Simulation summary

NbBaNaSe4 (P21/m, no. 11)
functional: r2SCAN+rVV10
conventional cell volume: 419.3 Å³
number of atoms in the cell: 14

PdPt2P6 (Pnnm)
functional: r2SCAN+rVV10
unit cell volume: 287.6 Å³
number of formula units Z: 2

BaCaTiZrO6 (F-43m)
functional: rigid-ion Morse (force field)
unit cell volume: 528.2 Å³
number of formula units Z: 4
volume per atom: 13.21 Å³

digallium tritelluride (P21/c, no. 14)
functional: r2SCAN+rVV10
unit-cell volume (40 atoms): 1310 Å³

TaInNiMgO6 (R3, no. 146)
functional: r2SCAN
unit cell volume (hexagonal axes, 30 atoms): 333.6 Å³

NiYSiN (P4/nmm, no. 129)
functional: PET-OMAD-S (machine-learned potential)
cell volume (Z = 2): 106.5 Å³

CuRu5Si4 (P4/mmm, no. 123)
functional: r2SCAN
volume of the unit cell (10 atoms): 124.4 Å³

Hf3ZrO8 (P2/m)
functional: SevenNet-0+D3(BJ) (machine-learned potential)
unit cell volume (12 atoms): 152.3 Å³

SiGe (I-4m2, no. 119)
functional: PW91
cell volume: 69.60 Å³
number of formula units Z: 2
volume per atom: 17.40 Å³

AlZrOs2 (Fm-3m, no. 225)
functional: r2SCAN
unit-cell volume (16 atoms): 249.3 Å³

CrB-type nickel monoboride
functional: PET-OMat-S (machine-learned potential)
conventional cell volume (Z = 4): 64.20 Å³

Al5InN6 (Cm, no. 8)
functional: r2SCAN
unit cell volume: 268.5 Å³
number of formula units Z: 2

SiSn (Fm-3m, no. 225)
functional: PBE
unit-cell volume: 180.7 Å³
number of formula units Z: 4
volume per atom: 22.58 Å³

NiCo5Ge3 (Pnma, no. 62)
functional: r2SCAN
volume of the unit cell (36 atoms): 411.1 Å³
volume per atom: 11.42 Å³

SiS2-type beryllium bromide
functional: r2SCAN-L
cell volume (Z = 4): 336.7 Å³
volume per atom: 28.06 Å³

BiAuSr (R3m, no. 160)
functional: PET-MAD-S 1.6 (machine-learned potential)
unit cell volume (hexagonal axes, Z = 6): 557.4 Å³

GaAl3 (Pm-3m, no. 221)
functional: vdW-DF3-opt1
unit cell volume: 66.55 Å³
number of formula units Z: 1
volume per atom: 16.64 Å³

Ni5Al (C2/m, no. 12)
functional: PBE
volume of the conventional unit cell (Z = 2): 134.0 Å³

IrMg5Y (Cmcm, no. 63)
functional: r2SCAN
volume of the conventional unit cell: 608.7 Å³
number of formula units Z: 4

Mo2ZrN (P4/nmm, no. 129)
functional: r2SCAN
cell volume V: 112.0 Å³
number of formula units Z: 2

Hf2Re3Co (R-3m)
functional: r2SCAN
cell volume (hexagonal axes): 293.8 Å³
number of atoms in the cell: 18

Nb2LiCsO6 (P4/mmm, no. 123)
functional: r2SCAN
unit cell volume: 130.7 Å³
number of formula units Z: 1

ilmenite CdTiO3 (R-3)
functional: PET-OMat-S (machine-learned potential)
unit cell volume (hexagonal axes, Z = 6): 368.5 Å³

CuMg9O10 (C2/m)
functional: r2SCAN+U
cell volume (Z = 2): 372.4 Å³